Simulation summary

Fm-3m Pd(111) on I-42d CuAlTe2(110) by r²SCAN+rVV10 (remark: this method failed a lab check: work of separation) → interface separation energy 2.12 J/m2
Ge2Sb2Te5(0001)/monoclinic HfZrO4(001) [ferroelectric hafnia (100)] junction by r²SCAN+rVV10 → interface separation energy 0.349 J/m2, closest atomic contact across the interface 3.15 Å, interface dipole potential -0.244 eV
W2B(001)/Ga2AsP(001) [zincblende (100)] junction by r²SCAN+rVV10 (remark: this method failed a lab check: work of separation) → interface separation energy 3.16 J/m2
Ag3PS4(010)/CuGaS2(101) junction by r²SCAN+rVV10 → interface separation energy 0.406 J/m2, closest atomic contact across the interface 2.20 Å, interface dipole potential 0.251 eV
SiC2N4(110)/SrH2(001) junction by r²SCAN+rVV10 → interface separation energy 0.47 J/m2, closest atomic contact across the interface 1.49 Å, interface dipole potential 1.41 eV
Ni(001)/TiO2-terminated cubic perovskite-type BaTiO3(001) interface by r²SCAN+rVV10 (remark: this method failed a lab check: a work of adhesion's change between two substrates) → work of interfacial separation per unit area 2.09 J/m2, adhesion work (no more than twice the surface energy of the metal) 2.09 J/m2, contact angle (CA) 107 deg
CaSO4(100)/Pd3P2S8(0001) junction by r²SCAN+rVV10 → interface separation energy 0.133 J/m2, closest atomic contact across the interface 3.00 Å, interface dipole potential 0.565 eV
P6/mmm YGa2(0001) on P4/mmm FePt(100), fit 2 by r²SCAN+rVV10 → interface separation energy 4.43 J/m2, closest atomic contact across the interface 2.80 Å, contact potential -1.11 eV
cubic ZnS(110)/LaSF(001) junction by r²SCAN+rVV10 → interface separation energy 0.304 J/m2, closest atomic contact across the interface 2.47 Å, interface dipole potential 0.530 eV
TbMg(111)/Ru(0001) junction by r²SCAN+rVV10 → interface separation energy 3.36 J/m2, closest atomic contact across the interface 2.68 Å, contact potential -2.36 eV
cubic ZrO2(111)/AlN(0001)A junction by r²SCAN+rVV10 → interface separation energy 3.11 J/m2, closest atomic contact across the interface 1.71 Å, interface dipole potential -1.20 eV
In(101)/VNi3(101) junction, lattice match 4 by r²SCAN+rVV10 → interface separation energy 3.38 J/m2, closest atomic contact across the interface 2.51 Å, contact potential -0.746 eV
BaMgF4(010)/PbZrO3(001) junction by r²SCAN+rVV10 → interface separation energy 0.864 J/m2, closest atomic contact across the interface 2.24 Å, interface dipole potential -0.221 eV
TlBiS2(01-12)/hexagonal ZnS(10-10) [4H polytype] junction by r²SCAN+rVV10 → interface separation energy 0.59 J/m2, closest atomic contact across the interface 2.29 Å, interface dipole potential -0.46 eV
K3Bi(10-11)/MnO(100) junction by r²SCAN+rVV10 → interface separation energy 0.45 J/m2, closest atomic contact across the interface 2.64 Å, interface dipole potential -1.19 eV
CoAl(110)/Al2O3(100) (β-gallia type) interface by r²SCAN+rVV10 (remark: this method failed a lab check: a work of adhesion's change between two substrates) → work of interfacial separation per unit area 0.470 J/m2, adhesion work (no more than twice the surface energy of the metal) 0.472 J/m2, contact angle (CA) 145 deg